DFT results

Q: What does hybrid DFT (HSE06) give for Tl4Ce3MnS8 (R-3m)?
A: The calculated band-gap energy is 0.0 eV.

Q: What does r²SCAN+U give for CsYbCoO3 (Cmcm)?
A: The absolute local spin moment on Yb including SOC is 0.81 μB and the absolute local spin moment on Co including SOC is 2.39 μB.

Q: What does r²SCAN+rVV10 give for 1L ZrS3 in contact with Ag(111)?
A: The work of adhesion W_adh for rigid separation is 0.681 J/m², the out-of-plane spacing between the 2D layer and the electrode is 2.72 Å, the work function Φ of the contact is 4.40 eV and the VL shift on addition of the two-dimensional layer is 0.304 eV.

Q: What does DFT (r2SCAN) give for Cl on O's site next to a vacancy of O in wurtzite ZnO (P63mc)?
A: The pairing energy for Cl_O¹⁺ + Va_O²⁺ → (Cl_O–Va_O)³⁺ (isolated defects minus complex) is -0.74 eV and the pairing energy for Cl_O¹⁺ + Va_O⁰ → (Cl_O–Va_O)¹⁺ (isolated defects minus complex) is 0.10 eV.

Task: estimate the DFT (r2SCAN) result for Sc6MnIn2 (P-62m).
Answer: indium 5p occupation number per atom 2.8 and occupied In 5p band centre relative to EF -1.87 eV

Task: estimate the DFT-LDA result for Ba3SrTaNbO9 (P3m1) (remark: doubtful: it includes the strain energy of another functional's geometry).
Answer: heat of formation -3.3 eV atom⁻¹

Q: What does DFT (r2SCAN) give for HfTi2Pd2 (I4/mmm)?
A: The heat of formation is -0.5 eV atom⁻¹.

Q: What does r²SCAN+U give for CsSrMoF6 (Imma)?
A: The E above hull is 33 meV/atom and the volumetric mass density is 4.23 g/cc.

Task: estimate the r²SCAN+rVV10 shifted to the HSE06 gap result for C2H7N7 (Pnma).
Answer: zero-frequency electronic refractive index 1.60, high-frequency dielectric constant ε∞ 2.56, n at 589 nm 1.62, long-wavelength birefringence 0.257, birefringence at 589 nm 0.271 and Abbe value 48

Q: What does DFT (r2SCAN) give for a self-trapped electron polaron in LiZn(CO3)(OH) (Pmn21)?
A: The self-trapping energy is 0.53 eV, the level depth from the CBM (E_CBM − E) is 3.08 eV and the distortion energy E_dist is 2.55 eV.

Task: estimate the DFT (r2SCAN) result for ZrIr2Pt (P4/mmm).
Answer: ρ(300 K) 9 micro-ohm cm

Q: What does r²SCAN+rVV10 give for Ge17Te63Se20 glass (at.%) (remark: a learned potential made the glass; this method failed its lab check; its conductivities tend to be low)?
A: The Allen-Feldman thermal conductivity at 600 K is 0.123 W/(m·K).